Simulation summary

Calculations on La(HCO2)3 (space group R3m) with r²SCAN yield a bulk modulus of 76 GPa.